Q: What does r²SCAN+rVV10 give for monoclinic potassium scandium zirconium sulfide (K₂Sc₂ZrS₆) (space group C2/m)?
A: The second-order elastic constant C46 is 8.1 GPa.

Q: What does r²SCAN+rVV10 give for triclinic BAsO₃ (space group P1̄)?
A: The second-order elastic constant C24 is 1.3 GPa, the second-order elastic constant C25 is -0.9 GPa, the second-order elastic constant C26 is -4.9 GPa, the second-order elastic constant C34 is -0.8 GPa, the second-order elastic constant C35 is -1.7 GPa and the second-order elastic constant C36 is 3.3 GPa.

Task: estimate the r²SCAN result for tetragonal Ti-Ni-Al compound TiNi₂Al₅ (space group I4/mmm).
Answer: second-order elastic constant C11 256 GPa, second-order elastic constant C12 58.7 GPa, second-order elastic constant C13 91.3 GPa, second-order elastic constant C33 229 GPa, second-order elastic constant C44 110 GPa and second-order elastic constant C66 94.7 GPa

Task: estimate the r²SCAN result for monoclinic silver gold phosphide (AgAuP₃) (space group C2/m).
Answer: second-order elastic constant C46 3.6 GPa